compound, symmetry, case, functional, remark, result
nickel(II) nitrate, "R-3, no. 148", -, r²SCAN+U shifted to the HSE06 gap, -, RI at 589 nm (polarization ⊥ c) 1.80; index of refraction for c-polarized light (589 nm) 1.74
Ga2Mg2S3Se2, "P-3m1, no. 164", electrons in the conduction band, HSE06+SOC, -, maximum power factor divided by relaxation time at 300 K with a Seebeck coefficient magnitude of at least 100 μV/K 2.1 ×10¹⁰ W/(m K² s); maximum power factor divided by relaxation time at 600 K with a Seebeck coefficient magnitude of at least 100 μV/K 18 ×10¹⁰ W/(m K² s); maximum power factor divided by relaxation time at 900 K with a Seebeck coefficient magnitude of at least 100 μV/K 42 ×10¹⁰ W/(m K² s)
Bi2GaIn, "P3m1, no. 156", -, LDA, -, atomic volume 34.2 A^3/atom
Mg3Si2O5(OH)4, P31m, electrons, HSE06+SOC, -, thermoelectric power at 900 K and a carrier density of 1e+18 cm⁻³ -550 μV K⁻¹; thermoelectric power at 900 K and a carrier density of 1e+19 cm⁻³ -353 μV K⁻¹; thermoelectric power at 900 K and a carrier density of 1e+20 cm⁻³ -168 μV K⁻¹
CdCu2GeSSe3 (010) surface, "Cm, no. 8", "outermost layer CuSe, subsurface CdGeSeS", r²SCAN, -, scalar surface stress ½ Tr f (positive if tensile) 0.1 N/m
H8Mn8SnTi11, "C2/m, no. 12", -, r²SCAN, -, computed band gap 0.00 eV
As2BeCs2Rb2, "R-3m, no. 166", -, r²SCAN+rVV10, -, effective mass of holes in the a–b plane 2.1 m₀; hole effective mass along the c axis 1.3 m₀
NaFeSO4F, P-1, -, r²SCAN, -, largest on-site spin moment 3.489 μ_B
Na2LiPuBr6, R3, -, r²SCAN+U, -, mean atoms-in-molecules (AIM) charge on Na 0.88 e; mean atoms-in-molecules (AIM) charge on Li 0.92 e; mean atoms-in-molecules (AIM) charge on Pu 1.95 e; mean atoms-in-molecules (AIM) charge on Br -0.77 e
CeIr2Si2, "I4/mmm, no. 139", 193Ir Mössbauer resonance, r²SCAN, -, "δ_IS (Ir, rel. to Ir metal) -0.04 mm/s"
amorphous Ge22Sb22Se34Te22, -, -, r²SCAN+rVV10, a learned potential made the glass, harmonic phonon specific heat at 100 K 0.196 J/g·K; harmonic phonon specific heat at 150 K 0.224 J/g·K; harmonic phonon specific heat at 200 K 0.236 J/g·K; harmonic phonon specific heat at 250 K 0.243 J/g·K; harmonic phonon specific heat at 300 K 0.246 J/g·K; harmonic phonon specific heat at 400 K 0.250 J/g·K
CuErGe, "P63mc, no. 186", -, r²SCAN, -, atomic volume 18.2 A^3/atom
TiZnZr, "I4mm, no. 107", -, PET-OMat-S (machine-learned potential), -, heat of formation -0.17 eV atom⁻¹
NSbSr2Zn, "P21/m, no. 11", -, r²SCAN, -, Fröhlich effective mass for holes 0.35 m₀; Fröhlich effective mass for electrons 0.72 m₀
amorphous Hf72Si28 oxide, -, -, r²SCAN+rVV10, a learned potential made the glass, Cahill–Pohl κ_min at 300 K 0.88 W/m·K; Cahill-Pohl minimum thermal conductivity at high temperature 0.97 W/m·K; compressional wave velocity 4.59 km/s; shear wave velocity 2.43 km/s
B8Na4Ta3, "P-3m1, no. 164", -, r²SCAN, -, heat of formation -0.41 eV atom⁻¹